At the DFT-r2SCAN level, In2NiBa8 [C2/m] shows an energy above hull of 80 meV/atom, a cohesive energy of 2.52 eV/atom and a density of 4.11 g/cm³.
According to DFT-r2SCAN, marcasite-type RuAs2 [Pnnm] has a density of 8.24 g/cm³, an energy above competing phases of -139 meV/atom and a cohesive energy of 4.46 eV/atom. When it is measured, the density is 8.25 g/cm³ (anduoite (marcasite type)).
At the DFT-HSE06 level, Ca_i in melt-quenched amorphous O66.67Si33.33 (averaged over sites) (remark: this method missed its lab check; a learned potential made the glass; HSE06 spreads holes too much in silica) shows a vertical level above valence band (charge 0 to +1) of 2.28 eV and a vertical level below conduction band (charge 0 to +1) of 5.23 eV.
According to DFT-r2SCAN, L10 PtNi [P4/mmm] has a sizes of spin moments (with spin-orbit coupling, Ni) of 0.93 μB, a sizes of spin moments (with spin-orbit coupling, Pt) of 0.38 μB and a net spin moment (with spin-orbit coupling) of 1.23 μB per formula unit.
According to r2SCAN with HSE06 band edges, Li_Be in BeZn3O4 [Pmn2_1] (remark: further charges may be stable) has a unpaired electrons (charge 0) of 1 and a unpaired electrons (charge -1) of 0.00.
At the r2SCAN+rVV10 level, AgTl4Na3I8 [R-3m] shows a volume of 36.3 Å³ per atom.
At the DFT-HSE06 level, GaC3H7S2 [P-1] shows a calculated band gap of 4.57 eV.
At the DFT-r2SCAN level, TaCuF6 [R-3] shows an electron Frohlich coupling of 6.03 and a mean longitudinal polar phonon of 37 meV.
At the r2SCAN with independent particles and HSE06's gap, at 589 nm level, Nb7ZrHgAg7O24 [R3] (gap: HSE06, wavelength: 589, thickness: 500) shows a refractive index at 589 nm, if that lies below the direct gap of 2.41 and a birefringence at 589 nm, if that lies below the direct gap of 0.095.
At the DFT-r2SCAN level, the AlCu2S3 (0 1 1) surface [Imm2] (top layer half a layer of Cu, then S and Al and, on the other side, top layer half a layer of Cu, then S and Cu) shows a mean surface energy of 0.54 J/m² and a mean tensile surface stress averaged over directions of -0.2 N/m.
According to r2SCAN+rVV10, a self-trapped hole polaron in PtP2S6 [C2] (remark: no self-trapped carrier was found) has a trapping energy of 0.00 eV.
At the DFT-r2SCAN level, the MnHfGe (0 1 3) surface [Pnma] shows a surface energy of 1.94 J/m².
According to DFT-r2SCAN, V2CoNi [P4/mmm] has a log moment slope with log volume of 4.07 and a hydrostatic bulk modulus of 205 GPa.
At the DFT-r2SCAN level, the Nb2ScSi2 (1 0 0) surface [P4/mbm] shows a surface energy of 2.37 J/m².
At the v2-sregTM level, Zr4O2SbS [P-6m2] shows a calculated band gap of 0.00 eV.
According to DFT-r2SCAN, Cu14Ni15TiH16 [P1] has a shear modulus of 65 GPa and a Young's modulus of 175 GPa.
At the DFT-HSE06 level, F_O in melt-quenched amorphous Al42.86N14.29O42.86 (remark: this method failed its lab check in oxides; a learned potential made the glass; often metastable) shows a standard deviation over sites of the transition level above valence band (+1/0) of 0.54 eV.
At the DFT-r2SCAN level, AlAu2Mg3 [Ibam] shows a unscreened plasma energy of free electrons of 5.41 eV, a least unscreened plasma energy over polarisations of 5.22 eV, a lowest plasmon of 9.89 eV, a plasmonic quality −ε1/ε2 at 633 nm of 1.6, a sunlight absorbed by an opaque piece of 21 % and a daylight through a 10 nm film of 29 %.
According to r2SCAN+rVV10 with HSE06 band edges, P-3m1 Tm2O2S(0001) on P6_3/mmc MoSe2(0001) (remark: 4f levels left out) has a valence offset (film less substrate) of -0.366 eV and a conduction offset (film less substrate) of 2.36 eV.
According to MACE-MPA-0 (machine-learned potential), Al5CuPt4 [P4/mmm] has a volume of 14.4 Å³ per atom.
At the DFT-r2SCAN level, NiTbC2 [Amm2] shows a reflectance (450 nm) of 33 %, a reflectance (550 nm) of 38 %, a reflectance (633 nm) of 45 % and a reflectance (650 nm) of 45 %.
At the DFT-r2SCAN level, PdCa [Cmcm] shows a permittivity at 633 nm (ε1) of -5.9 and a permittivity at 633 nm (ε2) of 12.
According to DFT-r2SCAN, LaPtAuGa2 [P4/nmm] has a resistivity at 300 K of 42.0 μΩ cm.
According to DFT-r2SCAN, KLaSrSSe2 [Cmcm] has an energy of formation of -1.95 eV per atom.